L12 PtFe3 (Pm-3m) | SCAN | net magnetic moment 9.30 μB/formula unit